Calculated properties

| compound | space group | method | remark | result | experiment |
|---|---|---|---|---|---|
| Th3Rh7Be2 | Cmmm | r2SCAN | - | density 11.78 g/cm³; energy above competing phases 11 meV/atom; cohesive energy 6.14 eV/atom; states at Fermi level 0.42 per eV per atom | - |
| triclinic AgMoPO<sub>4</sub>F<sub>2</sub> | P-1 | r2SCAN+rVV10 | - | density 4.74 g/cm³; energy above competing phases 43 meV/atom; cohesive energy 4.99 eV/atom; states at Fermi level 0.03 per eV per atom | - |
| La3Ni | Cmcm | r2SCAN | - | density 6.32 g/cm³; cohesive energy 4.24 eV/atom; states at Fermi level 0.775 per eV per atom | - |
| monoclinic TiIn<sub>2</sub>Ge | Pc | r2SCAN | - | density 6.76 g/cm³; cohesive energy 3.64 eV/atom; states at Fermi level 0.47 per eV per atom | - |
| rhombohedral K<sub>2</sub>Zr(BO<sub>3</sub>)<sub>2</sub> | R-3m | r2SCAN | - | density 3.37 g/cm³; energy above competing phases -33 meV/atom; cohesive energy 6.19 eV/atom | - |
| orthorhombic YPd<sub>2</sub>Ge | Pnma | r2SCAN | - | density 8.53 g/cm³; energy above competing phases -14 meV/atom; cohesive energy 4.99 eV/atom; states at Fermi level 0.34 per eV per atom | - |
| BaNi(CO3)2 | R-3m | r2SCAN+U | - | density 4.35 g/cm³ | - |
| amorphous Si<sub>0.57</sub>Sc<sub>0.29</sub>Y<sub>0.14</sub>O<sub>x</sub> | - | a learned potential | - | density 3.095 g/cm³; number density 74.076 atoms/nm³; mean coordination of the cations 4.853 | - |
| monoclinic BiFeInTe<sub>4</sub> | Pc | r2SCAN+rVV10 | - | density 6.54 g/cm³; energy above competing phases 37 meV/atom; cohesive energy 3.11 eV/atom | - |
| monoclinic ordered Hf<sub>0.75</sub>Zr<sub>0.25</sub>TaNb | Cm | r2SCAN | - | density 12.33 g/cm³; mean distance to the nearest neighbour 2.856 Å; lattice constant a 14.47 Å; lattice constant b 4.737 Å; lattice constant c 8.214 Å; β of the conventional cell 124.6 ° | - |
| trigonal Be<sub>2</sub>(NH<sub>3</sub>)B<sub>2</sub>N<sub>2</sub>F<sub>4</sub> | P3 | r2SCAN+rVV10 | - | density 1.86 g/cm³; energy above competing phases 15 meV/atom; cohesive energy 5.24 eV/atom | - |
| orthorhombic CaCd<sub>2</sub>Se<sub>2</sub>S | Cmc2<sub>1</sub> | r2SCAN+rVV10 | - | density 4.31 g/cm³; energy above competing phases 139 meV/atom; cohesive energy 3.40 eV/atom | - |
| chalcopyrite CuInS<sub>2</sub> | I-42d | r2SCAN | - | density 4.75 g/cm³; energy above competing phases -42 meV/atom; cohesive energy 3.69 eV/atom | density = 4.74 g/cm³ (roquesite, chalcopyrite type, from X-ray cell) |
| orthorhombic AgNbSiS<sub>4</sub> | Amm2 | r2SCAN+rVV10 | - | density 4.27 g/cm³; energy above competing phases 43 meV/atom; cohesive energy 4.69 eV/atom; states at Fermi level 0.07 per eV per atom | - |
| orthorhombic TbAlB<sub>4</sub> | Pbam | r2SCAN | - | density 6.19 g/cm³; energy above competing phases 15 meV/atom; states at Fermi level 0.09 per eV per atom | - |
| Mg–Cu–Ag glass (70 at.% Mg, 24 at.% Cu and 6 at.% Ag) | - | r2SCAN | a learned potential made the glass | density 3.41 g/cm³ | - |